hexagonal diamond Si (space group P63/mmc), +1.5% shear strain between [11-20] and [0001] | r2SCAN meta-GGA (remark: doubtful) | conduction-band effective mass 0.27 m₀ [observed: unstrained Si (phase not stated): electron mass = 0.19 m_e (light electrons (smaller of two masses))]
ZnCr2O(PO4)2 (space group Pnma, #62) | r2SCAN+U | conduction-band effective mass 12.00 m₀
Na2MnSnSe4 (space group I-4, #82) | r2SCAN+rVV10 | conduction-band effective mass 0.53 m₀
Rb2OsOCl5 (space group I4mm) | r2SCAN+rVV10 | conduction-band effective mass 3.60 m₀
Tl2HgSiTe4 (space group I-42m, #121) | r2SCAN+rVV10 | conduction-band effective mass 0.20 m₀
TiIrBi (space group F-43m, #216) | r2SCAN meta-GGA | conduction-band effective mass 0.30 m₀
Ag2HgAuCl6 (space group P1, #1) | r2SCAN+rVV10 | conduction-band effective mass 13.00 m₀
SrZn2F6 (space group P-31m, #162) | r2SCAN meta-GGA | conduction-band effective mass 0.54 m₀
Hf2SnS4Se2 (space group Cm), sheet, 1 layer | r2SCAN+D3(BJ) | conduction-band effective mass 0.49 m₀
La2CoAlO6 (space group R-3, #148) | r2SCAN+U | conduction-band effective mass 1.40 m₀
ordered Ba0.5Sr0.5Te2 (space group P4/nbm, #125) | r2SCAN+rVV10 | conduction-band effective mass 0.46 m₀
ScGaF6 (space group Fm-3m, #225) | r2SCAN meta-GGA | conduction-band effective mass 32.00 m₀
TlFe(SO4)2 (space group R-3, #148) | r2SCAN+U | conduction-band effective mass 14.00 m₀
CuCoF4 (space group I4/mcm) | r2SCAN+U | conduction-band effective mass 5.40 m₀
LiYPtSi (space group F-43m) | AM05 (remark: doubtful) | conduction-band effective mass 0.52 m₀
V4O7F5 (space group P1) | r2SCAN+U | conduction-band effective mass 1.80 m₀
LaInCl6 (space group C2/c, #15), at the lattice parameters of YInCl6 | r2SCAN+D3(BJ) | conduction-band effective mass 0.93 m₀
HgCPN (space group P2_1/m, #11) | r2SCAN+SOC | conduction-band effective mass 0.86 m₀
thortveitite-type cadmium diarsenate | r2SCAN meta-GGA | conduction-band effective mass 0.31 m₀
FeTaNbO6 (space group P4_2nm, #102) | r2SCAN+U | conduction-band effective mass 1.90 m₀
BaAlCl5 (space group C2/c, #15) | r2SCAN+rVV10 | conduction-band effective mass 0.52 m₀
Ba3Cu3Sc4O12 (space group I4/mcm, #140) | r2SCAN meta-GGA | conduction-band effective mass 2.90 m₀
CaAg2Se2 (space group P-3m1, #164) | DFT (PBEsol) | conduction-band effective mass 0.08 m₀
ordered Ba0.5Sr0.5BiO3 (space group P2_1, #4) | r2SCAN meta-GGA | conduction-band effective mass 0.41 m₀
C8H2I4O4 (space group C2/m, #12), under 4.5 GPa | r2SCAN+D3(BJ) | conduction-band effective mass 0.98 m₀
ordered In0.5Ga0.5Se (space group C2/m, #12) | r2SCAN+D3(BJ) | conduction-band effective mass 0.13 m₀
BaPbSn2F8 (space group Imm2, #44) | r2SCAN meta-GGA | conduction-band effective mass 1.21 m₀
Na3Tl(NO3)4 (space group R32, #155) | r2SCAN meta-GGA | conduction-band effective mass 6.20 m₀
ordered In1.5Al0.5S3 (space group R3, #146) | HSE06 hybrid DFT | conduction-band effective mass 0.13 m₀
CuInI3Br (space group P1, #1) | r2SCAN+rVV10 | conduction-band effective mass 0.45 m₀
CuMnO2 (space group P-1, #2), ε_[100] = +2%, uniaxial | r2SCAN meta-GGA | conduction-band effective mass 1.02 m₀
C6H4Br2O (space group P2_1/c, #14) | r2SCAN+rVV10 | conduction-band effective mass 2.80 m₀